Simulation summary

formula	space group	case	method	result	observed
C28H26N4S4	P-1	-	r2SCAN+rVV10 shifted to the HSE06 gap	refractive index in the long-wavelength limit 2.73; ε_∞ 7.44; Δn (long-wavelength limit) 2.314; birefringence at a wavelength of 589 nm 2.014; lowest photon energy with direct absorption coefficient α_dir ≥ 1 μm⁻¹ 1.21 eV; calculated offset of the absorption onset above the band gap 0.01 eV	-
Cs2Y2NpSe6	C2/m	-	r2SCAN+rVV10	magnetization M 0.00 Bohr magnetons per atom	-
Pb3SnTe4	P4/mmm	-	r2SCAN+rVV10	ρ_calc 7.73 g/cc; ΔE vs. competing phases 5 meV per atom; E_coh 3.28 eV/atom	-
TlSrVO4	P212121	-	r²SCAN	electron occupation of the 6s subshell per thallium atom 1.8; barycentre of the filled part of the Tl 6s band referenced to the valence band edge E_v -2.81 eV; electron occupation of the 6p subshell per thallium atom 0.6; barycentre of the filled part of the Tl 6p band referenced to the valence band edge E_v -2.73 eV; electron occupation of the 3d subshell per vanadium atom 3.0; barycentre of the filled part of the V 3d band referenced to the valence band edge E_v -3.29 eV	-
CoNiPd4	C2/m	-	r²SCAN	plasma energy 4.67 eV; RMS Fermi velocity 4.40 ×10⁵ m/s; ρ_0λ product 11.3 ×10⁻¹⁶ Ω m²; minimum unscreened plasma frequency 2.69 eV; largest principal plasma frequency 6.08 eV; product of bulk resistivity and mean free path (ρ_0λ) along the optimal axis 6.74 ×10⁻¹⁶ Ω m²	-
NpO2F2	R-3m	-	r2SCAN+rVV10	magnetization M 0.00 Bohr magnetons per atom	-
TiO2	I-4	on the lattice of GeO2	evGW@r2SCAN	calculated minimum direct band gap 7.785 eV	unstrained TiO2 (anatase, I41/amd): smallest direct gap = 3.5 eV
RbPdO6Br	P312	-	DD-RSH-CAM	calculated minimum direct band gap 4.887 eV	-